Calculated properties

We ran r²SCAN+rVV10 on C₆H₉ClINO (P2₁/c) and found that its cell volume (Z = 4) is 856.5 Å³.
When Ni4GeS4Se (R3m) is calculated with PBEsol, the cell volume V (hexagonal axes, 30 atoms) is 418.0 Å³.
When GaPtCr₄S₈ (F-43m) is calculated with PBEsol, the conventional cell volume (56 atoms) is 953.0 Å³.
We ran LDA on ZnPt5 (C2/m) and found that its volume of the unit cell (Z = 2) is 173.2 Å³.
We ran PET-OMat-S (machine-learned potential) on barium aluminum niobate (Ba₂AlNbO₆) (Pmm2) and found that its cell volume is 133.3 Å³, its number of formula units Z is 1 and its volume per atom is 13.33 Å³.
When ScS₂H (P3m1) is calculated with r²SCAN, the cell volume V is 75.76 Å³, the number of formula units Z is 1 and the volume per atom is 18.94 Å³.
When Ni2STe (R3m) is calculated with LDA, the unit cell volume (hexagonal axes, 12 atoms) is 194.7 Å³.
When HfZrN2 (P4/mmm) is calculated with r²SCAN, the unit-cell volume is 47.09 Å³, the number of formula units Z is 1 and the volume per atom is 11.77 Å³.
We ran r²SCAN on CsCl-type RuV and found that its unit cell volume is 26.63 Å³ and its number of formula units Z is 1.
We ran MACE-MPA-0 (machine-learned potential) on Ta3Nb3Sn2 (Pmm2) and found that its cell volume V (8 atoms) is 150.1 Å³.
When Mg₂CaSb₂ (P-3m1) is calculated with PBE, the cell volume is 143.6 Å³, the number of atoms in the cell is 5 and the volume per atom is 28.72 Å³.
We ran PET-OMat-S (machine-learned potential) on Zr₂PbBaO₆ (P4/mmm) and found that its cell volume V (10 atoms) is 149.4 Å³.
We ran r²SCAN on Ni5GaSb (P4/mmm) and found that its conventional cell volume (Z = 1) is 90.51 Å³.
When OsP (Pnma) is calculated with r²SCAN, the unit cell volume is 112.6 Å³ and the number of formula units Z is 4.
When calcium molybdate (CaMoO₄) (P4/nbm) is calculated with r²SCAN, the cell volume (Z = 2) is 153.6 Å³.
We ran r²SCAN+rVV10 on YCuMgTe3 (P21/m) and found that its unit cell volume (12 atoms) is 317.8 Å³.
When cobalt monosilicide (CoSi) (R-3m) is calculated with WC, the unit cell volume (hexagonal axes) is 63.51 Å³ and the number of atoms in the cell is 6.
When AgCoAs₄ (P2₁/c) is calculated with SevenNet-l3i5 (machine-learned potential), the unit cell volume (12 atoms) is 220.2 Å³.
We ran PBEsol on Pt3Bi2S2 (I213) and found that its unit-cell volume is 596.7 Å³, its number of formula units Z is 4 and its volume per atom is 21.31 Å³.
We ran HSE06 on NbAgCs₂Se₄ (Fddd) and found that its conventional cell volume (64 atoms) is 2354 Å³.
When C₄H₁₂Br₆O₄Ta₂ (P-1) is calculated with HSE06+D3(BJ), the unit cell volume is 405.4 Å³ and the number of formula units Z is 1.
When BiRuV (F-43m) is calculated with PBEsol, the unit-cell volume (Z = 4) is 227.0 Å³.
When ZnK₂Rb₂Sb₂ (R-3m) is calculated with r²SCAN+rVV10, the volume of the conventional unit cell (hexagonal axes, 21 atoms) is 919.4 Å³.
We ran r²SCAN on Al₃Cu (Cmmm) and found that its cell volume is 117.1 Å³, its number of atoms in the cell is 8 and its volume per atom is 14.64 Å³.
When Ga₁₃Ge₂ (R-3m) is calculated with PET-OMAD-S (machine-learned potential), the cell volume (hexagonal axes) is 1049 Å³ and the number of formula units Z is 3.
We ran PET-OMAD-S (machine-learned potential) on AgCdBaGe₂ (I-4m2) and found that its unit cell volume is 230.4 Å³ and its number of atoms in the cell is 10.
When SnPb₃MgSe₅ (R3m) is calculated with PET-OMAD-S (machine-learned potential), the unit cell volume (hexagonal axes, Z = 3) is 790.6 Å³ and the volume per atom is 26.35 Å³.
When AlB2-type chromium diboride is calculated with PET-OMat (a learned potential that was trained on PBE), at its own relaxed structure and not DFT's, the cell volume is 22.68 Å³, the number of formula units Z is 1 and the volume per atom is 7.560 Å³.
We ran PBE on OsTa₆C₃ (P6₃/mmc) and found that its unit-cell volume (Z = 2) is 279.4 Å³.
When Zr₂LaKO₆ (Pmm2) is calculated with PBEsol, the cell volume (Z = 1) is 140.4 Å³.
When HgSr₂AsSb (Cmc2₁) is calculated with PBEsol, the unit cell volume is 601.7 Å³ and the number of atoms in the cell is 20.
When Bi2O2Se (I4/mmm) is calculated with PET-OMAD-S (machine-learned potential), the volume of the conventional unit cell (Z = 2) is 181.8 Å³.